Simulation summary

BaScBS4 [P21/m, No. 11] | r2SCAN shifted to the HSE06 gap | long-wavelength refractive index 2.42 | electronic contribution to the dielectric constant 5.84 | 589 nm refractive index 2.56 | long-wavelength birefringence 0.082 | birefringence at 589 nm 0.109 | optical absorption edge at 1 μm⁻¹ (direct transitions only) 2.86 eV
NpVI6 [P-31m, No. 162] | r2SCAN+U+rVV10 | ab-plane hole mass 7.2 mₑ | m_h* along c 5.0 mₑ
Ba3NiC4 [C2/m, No. 12] | r2SCAN | avg. Bader charge (Ba) 1.26 e | avg. Bader charge (Ni) -0.20 e | avg. Bader charge (C) -0.90 e
Ag2NiVS4 [P-42m] | r2SCAN | mean Bader basin volume V_Bader of Ag 22.9 Å^3 | mean Bader basin volume V_Bader of Ni 12.9 Å^3 | mean Bader basin volume V_Bader of V 9.6 Å^3 | mean Bader basin volume V_Bader of S 28.6 Å^3
Ag3Sn (100) [Pmmn] on top of BN (110) [F-43m] | r2SCAN+rVV10 | minimum distance across the interface d_min 2.89 Å | interface dipole potential 0.38 eV
BaScHO2 [P3221, No. 154] | r2SCAN | principal component of the electric field gradient at the barium site -5.22 ×10²¹ V/m² | EFG asymmetry (Ba) 0.48 | size of the Ba NMR quadrupolar coupling C_Q 29.8 MHz | highest nuclear quadrupole resonance frequency of barium 15.5 MHz | principal component of the electric field gradient at the scandium site -4.27 ×10²¹ V/m² | EFG asymmetry (Sc) 0.42
CuMoTeO6 [P21212, No. 18], at 300 K | r2SCAN+rVV10 | κ_lat (a axis) 3.1 W m⁻¹ K⁻¹ | lattice thermal conductivity κ_l in the b direction 3.1 W m⁻¹ K⁻¹
Ba2LaBiO6 [R-3, No. 148] | r2SCAN | electron density-of-states effective mass 1.1 mₑ | conduction band effective density of states N_c at room temperature 3.1e+19 per cm³ | energy offset of the second conduction band from the first 3.25 eV | hole effective mass m_h* 3.7 mₑ | hole density-of-states effective mass 15 mₑ | hole effective density of states (Nv) at room temperature 1.5e+21 per cm³